{"formula": "CoIr2Pd2", "sg": "I4/mmm", "xc": "DFT-PBEsol", "remark": "doubtful: two programs disagree under PBEsol", "magnetic moment per atom [Bohr magnetons per atom]": 0.18}
{"formula": "Y2Mo3Si4", "sg": "P21/c", "xc": "DFT-r2SCAN", "compression modulus [GPa]": 164}
{"formula": "Cd2Ge7O16", "sg": "P-4b2", "xc": "DFT-r2SCAN", "NN Ge–O separation [angstrom]": 1.75, "NN Cd–O separation [angstrom]": 2.25}
{"formula": "Rb2Cd(SeO3)2", "sg": "R-3m", "xc": "DFT-r2SCAN", "first moment of the normalized rubidium partial phonon density of states [cm-1]": 84, "first moment of the normalized cadmium partial phonon density of states [cm-1]": 121, "first moment of the normalized selenium partial phonon density of states [cm-1]": 251, "first moment of the normalized oxygen partial phonon density of states [cm-1]": 397}
{"formula": "VFeRh2", "sg": "I4/mmm", "xc": "r²SCAN + SOC", "orbital magnetic moment of vanadium with spins along c [Bohr magnetons]": -0.008, "μ_orb of V (spins ∥ a) [Bohr magnetons]": -0.007}
{"formula": "BaB2Se4", "sg": "Cc", "xc": "r²SCAN+rVV10", "splitting of the top two valence bands [eV]": 0.06}
{"formula": "Li6UO6", "sg": "R-3m", "xc": "r²SCAN+D4", "mean high-frequency relative permittivity": 3.044, "directionally averaged long-wavelength refractive index": 1.745, "Δn (ne − no)": -0.066}
{"formula": "Zr2Se3", "sg": "C2/c", "xc": "DFT-r2SCAN", "imaginary part of the interband dielectric function at 0.5 eV": 9.5, "imaginary part of the interband dielectric function at 0.75 eV": 10, "imaginary part of the interband dielectric function at 1 eV": 20, "imaginary part of the interband dielectric function at 1.25 eV": 16, "imaginary part of the interband dielectric function at 1.5 eV": 8.8, "imaginary part of the interband dielectric function at 2 eV": 3.7}
{"formula": "RbHgSbCl6", "sg": "P312", "xc": "r²SCAN+rVV10", "rubidium electric field gradient (Vzz) [×10²¹ V/m²]": -0.77, "EFG asymmetry parameter η at the Rb site": 0.00, "absolute value of eQV_zz/h at the rubidium nucleus [MHz]": 2.48, "Rb NQR frequency ν_NQR (highest line) [MHz]": 1.24, "antimony electric field gradient (Vzz) [×10²¹ V/m²]": 0.067, "EFG asymmetry parameter η at the Sb site": 0.00}
{"formula": "BaAlBO3F2", "sg": "P-62c", "case": "Sn_Al, 1 in 6", "xc": "r²SCAN+D3(BJ)-ATM", "total magnetization of the cell [Bohr magnetons]": 1, "largest local magnetic moment (spin contribution) [Bohr magnetons]": 0.194}
{"formula": "YPd4Cu6Au2(100)", "sg": "Cm", "xc": "RPBE", "remark": "on the YPd3Au side of (100), C next to Pd, O to Au, Pd and Y", "final-state energy EFS for CO2 dissociation (adjacent fragments, RPBE) [eV]": 0.36}
{"formula": "caesium metaphosphate", "sg": "Pnma", "case": "hole-type charge carriers", "xc": "r²SCAN + SOC", "remark": "The holes are so heavy that they may hop rather than move in bands, which the calculation assumes", "600 K Seebeck coefficient when doped to 1e+18 carriers per cubic centimeter [μV/K]": 818, "600 K Seebeck coefficient when doped to 1e+19 carriers per cubic centimeter [μV/K]": 619, "600 K Seebeck coefficient when doped to 1e+20 carriers per cubic centimeter [μV/K]": 421, "600 K Seebeck coefficient when doped to 1e+21 carriers per cubic centimeter [μV/K]": 224}